Simulation summary

At the LDA level, Ca4MnHgO6 [C2/m] shows a unit-cell volume of 303.4 Å³, a number of atoms in the cell of 24 and a volume per atom of 12.64 Å³. According to rigid-ion Morse (force field), ferric oxide (Fe2O3) [R-3c] has a unit cell volume (hexagonal axes, 30 atoms) of 285.1 Å³. According to MACE-MPA-0 (machine-learned potential), YAlO3 [R3] has a unit cell volume (hexagonal axes) of 355.3 Å³ and a number of formula units Z of 6. At the MACE-MPA-0 (machine-learned potential) level, BiAlO4 [Cmmm] shows a conventional cell volume of 141.5 Å³, a number of atoms in the cell of 12 and a volume per atom of 11.79 Å³.